Q: What does r2SCAN+U give for Na3Dy4Cu24ZnO32 [I23]?
A: The conventional cell volume (128 atoms) is 1358 Å³.

Task: estimate the r2SCAN meta-GGA result for hR24-WB3 [R-3m].
Answer: cell volume (hexagonal axes) 219.4 Å³ and number of atoms in the cell 24

Task: estimate the DFT (PBEsol) result for HgZn5S4Se2 [P3m1].
Answer: volume of the conventional unit cell (Z = 1) 254.2 Å³ and volume per atom 21.19 Å³

Q: What does PW91 give for AlB2-type YB2?
A: The unit cell volume is 36.36 Å³, the number of formula units Z is 1 and the volume per atom is 12.12 Å³.

Task: estimate the SevenNet-0 (machine-learned potential) result for cubic PbTiO3.
Answer: conventional cell volume (Z = 1) 62.66 Å³

Q: What does r2SCAN meta-GGA give for RbAg2NbS4 [P-1]?
A: The unit cell volume is 429.8 Å³ and the number of atoms in the cell is 16.

Q: What does HSE06 hybrid DFT give for CdCl2 [Fdd2] (remark: doubtful: it relaxed to a cell whose proportions differ from the given one's by over 8%)?
A: The unit-cell volume (24 atoms) is 865.8 Å³.

Task: estimate the r2SCAN meta-GGA result for Sr2RuO6I [P4/nmm].
Answer: unit cell volume 317.2 Å³ and number of formula units Z 2